Calculated properties

| formula | symmetry | method | result |
|---|---|---|---|
| Al₃ZnCu₅ | No. 189 | r2SCAN meta-GGA | net moment 0.00 μB/formula unit |
| KCo4SbO7 | Cmc21 | r2SCAN meta-GGA | magnetic moment 0.00 μB per formula unit |
| SrHg2In2 | I4/mmm | r2SCAN meta-GGA | net magnetic moment 0.00 μB/formula unit |
| NiV2Cl6 | C2/m | r²SCAN+U | total magnetic moment per formula unit 0.00 μB |
| orthorhombic CoSe2 | Pnnm | r2SCAN meta-GGA | total spin moment 1.00 μB per formula unit |
| PuScRbBr₆ | No. 163 | r²SCAN+U | total magnetic moment 6.00 μB per formula unit |
| Zn₂Hf₂GeSi | No. 12 | r2SCAN meta-GGA | magnetic moment per formula unit 0.00 μB |
| ZnNi₃Ge₂ | No. 191 | DFT (PBEsol) | total spin moment 0.00 μB per formula unit |